Cs2SiPo3 in C2/m by r²SCAN+rVV10 → per-atom electron population of the occupied Cs(5p) states 6.0, occupied Cs 5p band center relative to the valence band maximum -8.63 eV, per-atom electron population of the occupied Si(3p) states 2.5, occupied Si 3p band center relative to the valence band maximum -3.91 eV, per-atom electron population of the occupied Po(6p) states 4.6, occupied Po 6p band center relative to the valence band maximum -1.41 eV
CuGaAl4 intermetallic in I4_1/amd by r2SCAN meta-GGA → per-atom electron population of the occupied Cu(3d) states 9.7, barycentre of the filled part of the Cu 3d band referenced to the Fermi energy -4.63 eV, per-atom electron population of the occupied Ga(4s) states 1.0, barycentre of the filled part of the Ga 4s band referenced to the Fermi energy -7.73 eV, per-atom electron population of the occupied Ga(4p) states 2.7, barycentre of the filled part of the Ga 4p band referenced to the Fermi energy -3.97 eV
Mg3TaIr4 in P4/mmm by r2SCAN meta-GGA → per-atom electron population of the occupied Ta(5d) states 3.9, barycentre of the filled part of the Ta 5d band referenced to the Fermi energy -3.66 eV, per-atom electron population of the occupied Ir(5d) states 8.3, barycentre of the filled part of the Ir 5d band referenced to the Fermi energy -2.77 eV
SrV2O2F8 in C2/m by r²SCAN+rVV10 → per-atom electron population of the occupied V(3d) states 2.7, occupied V 3d band center relative to the valence band maximum -2.80 eV, per-atom electron population of the occupied O(2p) states 4.4, occupied O 2p band center relative to the valence band maximum -1.06 eV, per-atom electron population of the occupied F(2p) states 5.6, occupied F 2p band center relative to the valence band maximum -2.09 eV
yttrium silver scandium sulfide YAg3Sc2S6 in C2/m by r2SCAN meta-GGA → per-atom electron population of the occupied Ag(4d) states 9.8, occupied Ag 4d band center relative to the valence band maximum -3.23 eV, per-atom electron population of the occupied Y(4d) states 1.8, per-atom electron population of the occupied Sc(3d) states 1.6, per-atom electron population of the occupied S(3p) states 4.9, occupied S 3p band center relative to the valence band maximum -2.59 eV
NiAu6Zn2 in C2/m by r2SCAN meta-GGA → per-atom electron population of the occupied Ni(3d) states 9.0, barycentre of the filled part of the Ni 3d band referenced to the Fermi energy -1.04 eV, per-atom electron population of the occupied Au(5d) states 9.8, barycentre of the filled part of the Au 5d band referenced to the Fermi energy -4.76 eV, per-atom electron population of the occupied Zn(3d) states 10, barycentre of the filled part of the Zn 3d band referenced to the Fermi energy -7.73 eV
Na2H4Te2O7 in P-1 by r2SCAN meta-GGA → per-atom electron population of the occupied H(1s) states 0.4, occupied H 1s band center relative to the valence band maximum -6.78 eV, per-atom electron population of the occupied Te(5s) states 1.3, occupied Te 5s band center relative to the valence band maximum -8.02 eV, per-atom electron population of the occupied Te(5p) states 2.0, occupied Te 5p band center relative to the valence band maximum -3.82 eV
Y6Ni2S in P21/c by r2SCAN meta-GGA → per-atom electron population of the occupied Y(4d) states 2.1, barycentre of the filled part of the Y 4d band referenced to the Fermi energy -1.46 eV, per-atom electron population of the occupied Ni(3d) states 8.9, barycentre of the filled part of the Ni 3d band referenced to the Fermi energy -1.86 eV, per-atom electron population of the occupied S(3p) states 4.6, barycentre of the filled part of the S 3p band referenced to the Fermi energy -5.07 eV
MnPd3Pt in Cmcm by r2SCAN meta-GGA → per-atom electron population of the occupied Mn(3d) states 5.4, barycentre of the filled part of the Mn 3d band referenced to the Fermi energy -2.89 eV, per-atom electron population of the occupied Pd(4d) states 9.4, barycentre of the filled part of the Pd 4d band referenced to the Fermi energy -2.59 eV, per-atom electron population of the occupied Pt(5d) states 9.0, barycentre of the filled part of the Pt 5d band referenced to the Fermi energy -2.82 eV
Rh2HfGa intermetallic in I4/mmm by r2SCAN meta-GGA → per-atom electron population of the occupied Ga(4p) states 2.3, barycentre of the filled part of the Ga 4p band referenced to the Fermi energy -3.84 eV
Ti4IrZn intermetallic in C2/m by r2SCAN meta-GGA → per-atom electron population of the occupied Ti(3d) states 3.0, barycentre of the filled part of the Ti 3d band referenced to the Fermi energy -1.57 eV, per-atom electron population of the occupied Ir(5d) states 8.0, barycentre of the filled part of the Ir 5d band referenced to the Fermi energy -3.68 eV, per-atom electron population of the occupied Zn(3d) states 9.9, barycentre of the filled part of the Zn 3d band referenced to the Fermi energy -7.40 eV
sodium vanadium nitride NaVN2 in I-42d by r2SCAN meta-GGA → per-atom electron population of the occupied V(3d) states 3.1, occupied V 3d band center relative to the valence band maximum -2.89 eV, per-atom electron population of the occupied N(2p) states 4.1, occupied N 2p band center relative to the valence band maximum -2.17 eV
Sr2Y2Ge2O in I4/mmm by r2SCAN meta-GGA → per-atom electron population of the occupied Y(4d) states 1.8, barycentre of the filled part of the Y 4d band referenced to the Fermi energy -3.02 eV, per-atom electron population of the occupied Ge(4s) states 1.5, barycentre of the filled part of the Ge 4s band referenced to the Fermi energy -7.84 eV, per-atom electron population of the occupied Ge(4p) states 3.8, barycentre of the filled part of the Ge 4p band referenced to the Fermi energy -1.54 eV
LiTlUTe3 in Cmcm by r²SCAN+rVV10 → per-atom electron population of the occupied Te(5s) states 1.7, occupied Te 5s band center relative to the valence band maximum -10.33 eV, per-atom electron population of the occupied Te(5p) states 4.4, occupied Te 5p band center relative to the valence band maximum -1.87 eV
Cs3TiOF5 in I4mm by r2SCAN meta-GGA → per-atom electron population of the occupied F(2p) states 5.7, occupied F 2p band center relative to the valence band maximum -2.32 eV
Al2Ge2O7 in P2_1/c by r2SCAN meta-GGA → per-atom electron population of the occupied O(2p) states 5.1, occupied O 2p band center relative to the valence band maximum -2.65 eV
La8IrGa3 in P63mc by r2SCAN meta-GGA → per-atom electron population of the occupied Ga(4s) states 1.2, barycentre of the filled part of the Ga 4s band referenced to the Fermi energy -5.86 eV, per-atom electron population of the occupied Ga(4p) states 2.2, barycentre of the filled part of the Ga 4p band referenced to the Fermi energy -1.34 eV
copper sulfide CuS2 in Pa-3 by r²SCAN+rVV10 → per-atom electron population of the occupied Cu(3d) states 9.6, barycentre of the filled part of the Cu 3d band referenced to the Fermi energy -2.79 eV, per-atom electron population of the occupied S(3p) states 4.4, barycentre of the filled part of the S 3p band referenced to the Fermi energy -4.51 eV
C15H13NO3 in P-1 by r²SCAN+rVV10 → per-atom electron population of the occupied N(2p) states 3.7, occupied N 2p band center relative to the valence band maximum -5.75 eV
MnF4 in Cmce by r²SCAN+U+rVV10 → per-atom electron population of the occupied Mn(3d) states 4.6, occupied Mn 3d band center relative to the valence band maximum -4.20 eV, per-atom electron population of the occupied F(2p) states 5.5, occupied F 2p band center relative to the valence band maximum -2.91 eV
TbHg intermetallic in Pm-3m by r2SCAN meta-GGA → per-atom electron population of the occupied Tb(5d) states 2.4, barycentre of the filled part of the Tb 5d band referenced to the Fermi energy -2.14 eV, per-atom electron population of the occupied Hg(5d) states 9.8, barycentre of the filled part of the Hg 5d band referenced to the Fermi energy -7.80 eV
Ba3Lu2TcO9 in P-3m1 by r2SCAN meta-GGA → per-atom electron population of the occupied Tc(4d) states 4.3, barycentre of the filled part of the Tc 4d band referenced to the Fermi energy -5.53 eV, per-atom electron population of the occupied O(2p) states 5.0, barycentre of the filled part of the O 2p band referenced to the Fermi energy -3.10 eV
Y3CoNi in C2/m by r2SCAN meta-GGA → per-atom electron population of the occupied Y(4d) states 2.1, barycentre of the filled part of the Y 4d band referenced to the Fermi energy -1.59 eV, per-atom electron population of the occupied Co(3d) states 7.9, barycentre of the filled part of the Co 3d band referenced to the Fermi energy -1.87 eV, per-atom electron population of the occupied Ni(3d) states 8.9, barycentre of the filled part of the Ni 3d band referenced to the Fermi energy -1.86 eV
terbium manganese germanide TbMn2Ge2 in I4/mmm by r2SCAN meta-GGA → per-atom electron population of the occupied Ge(4p) states 3.3, barycentre of the filled part of the Ge 4p band referenced to the Fermi energy -3.35 eV